Computed values

We ran r²SCAN+rVV10 on La5RhSe4 (I4/mmm, tetragonal) and found that its average net Bader charge per La atom is 1.52 e, its average net Bader charge per Rh atom is -1.73 e and its average net Bader charge per Se atom is -1.47 e.
We ran r2SCAN on hexagonal Laves phase ScOs2 and found that its average net Bader charge per Sc atom is 1.64 e and its average net Bader charge per Os atom is -0.82 e.
We ran r²SCAN+rVV10 on Re2NS2Cl11 (C2/c, monoclinic) and found that its average net Bader charge per Re atom is 1.73 e, its average net Bader charge per N atom is -1.53 e, its average net Bader charge per S atom is 1.31 e and its average net Bader charge per Cl atom is -0.41 e.
When GdAcV2O8 (I-4m2, tetragonal) is calculated with r2SCAN, the average net Bader charge per Gd atom is 2.27 e, the average net Bader charge per Ac atom is 2.37 e, the average net Bader charge per V atom is 2.26 e and the average net Bader charge per O atom is -1.15 e.
When Sr2PrSbO6 (P2_1/c, monoclinic) is calculated with r2SCAN, the average net Bader charge per Sr atom is 1.62 e, the average net Bader charge per Pr atom is 2.19 e, the average net Bader charge per Sb atom is 3.04 e and the average net Bader charge per O atom is -1.41 e.
We ran r2SCAN on Ta3Fe4Ga (R-3m) and found that its average net Bader charge per Ta atom is 0.92 e, its average net Bader charge per Fe atom is -0.66 e and its average net Bader charge per Ga atom is -0.12 e.
When YZr2Zn6 (P6/mmm, hexagonal) is calculated with r2SCAN, the average net Bader charge per Y atom is 1.58 e, the average net Bader charge per Zr atom is 1.38 e and the average net Bader charge per Zn atom is -0.72 e.
When RbLuMnSe3 (Cmcm, orthorhombic) is calculated with r²SCAN+rVV10, the average net Bader charge per Rb atom is 0.82 e, the average net Bader charge per Lu atom is 1.91 e, the average net Bader charge per Mn atom is 1.02 e and the average net Bader charge per Se atom is -1.25 e.
We ran r²SCAN+rVV10 on Cd2I3Br (Pmm2) and found that its average net Bader charge per Cd atom is 0.87 e, its average net Bader charge per I atom is -0.40 e and its average net Bader charge per Br atom is -0.53 e.
When ScRh6Sn4 (P-6m2) is calculated with r2SCAN, the average net Bader charge per Sc atom is 1.65 e, the average net Bader charge per Rh atom is -0.63 e and the average net Bader charge per Sn atom is 0.53 e.
We ran r2SCAN on Ca3Pt3CuAs4 (Pmmm, orthorhombic) and found that its average net Bader charge per Ca atom is 1.46 e, its average net Bader charge per Pt atom is -0.90 e, its average net Bader charge per Cu atom is 0.24 e and its average net Bader charge per As atom is -0.48 e.
When PHF2 (P2_12_12_1, orthorhombic) is calculated with r²SCAN+rVV10, the average net Bader charge per P atom is 2.16 e, the average net Bader charge per H atom is -0.51 e and the average net Bader charge per F atom is -0.82 e.
When Zr3PdPt2In2Al (Amm2, orthorhombic) is calculated with r2SCAN, the average net Bader charge per Zr atom is 1.70 e, the average net Bader charge per Pd atom is -1.92 e, the average net Bader charge per Pt atom is -2.35 e, the average net Bader charge per In atom is -0.02 e and the average net Bader charge per Al atom is 1.57 e.
We ran r²SCAN+rVV10 on K3Pu2HfSe6 (C2/m) and found that its average net Bader charge per K atom is 0.79 e, its average net Bader charge per Pu atom is 1.62 e, its average net Bader charge per Hf atom is 2.08 e and its average net Bader charge per Se atom is -1.28 e.
When Ca6Bi3P (P2_1/c, monoclinic) is calculated with r²SCAN+rVV10, the average net Bader charge per Ca atom is 1.40 e, the average net Bader charge per Bi atom is -2.08 e and the average net Bader charge per P atom is -2.18 e.
When Ba10Cu5O17 (P-1) is calculated with r2SCAN, the average net Bader charge per Ba atom is 1.53 e, the average net Bader charge per Cu atom is 1.14 e and the average net Bader charge per O atom is -1.23 e.
When ordered SnTe0.5S0.5 (R-3m, rhombohedral) is calculated with r²SCAN+rVV10, the average net Bader charge per Sn atom is 0.87 e, the average net Bader charge per Te atom is -0.72 e and the average net Bader charge per S atom is -1.03 e.
When RbAgScCl5 (C2/c, monoclinic) is calculated with r²SCAN+rVV10, the average net Bader charge per Rb atom is 0.88 e, the average net Bader charge per Ag atom is 0.61 e, the average net Bader charge per Sc atom is 2.02 e and the average net Bader charge per Cl atom is -0.70 e.
We ran r²SCAN+rVV10 on Cs2LiSnBr5 (Cmc21) and found that its average net Bader charge per Cs atom is 0.84 e, its average net Bader charge per Li atom is 0.90 e, its average net Bader charge per Sn atom is 1.18 e and its average net Bader charge per Br atom is -0.75 e.
When TeSe (I4/mmm) is calculated with r²SCAN+rVV10, the average net Bader charge per Te atom is 0.37 e and the average net Bader charge per Se atom is -0.37 e.
We ran r²SCAN+rVV10 on C15H8BrCl2FO (Pc, monoclinic) and found that its average net Bader charge per C atom is 0.11 e, its average net Bader charge per H atom is 0.08 e, its average net Bader charge per O atom is -1.16 e, its average net Bader charge per Br atom is -0.03 e, its average net Bader charge per Cl atom is -0.21 e and its average net Bader charge per F atom is -0.69 e.
When Fe2Ga (P-62m, hexagonal) is calculated with r2SCAN, the average net Bader charge per Fe atom is 0.07 e and the average net Bader charge per Ga atom is -0.15 e.
We ran r2SCAN on WNiP2 (P6_3/mmc, hexagonal) and found that its average net Bader charge per W atom is 1.05 e, its average net Bader charge per Ni atom is 0.22 e and its average net Bader charge per P atom is -0.63 e.
When CaY2InN (P4/mmm, tetragonal) is calculated with r2SCAN, the average net Bader charge per Ca atom is 1.31 e, the average net Bader charge per Y atom is 1.59 e, the average net Bader charge per In atom is -2.46 e and the average net Bader charge per N atom is -2.04 e.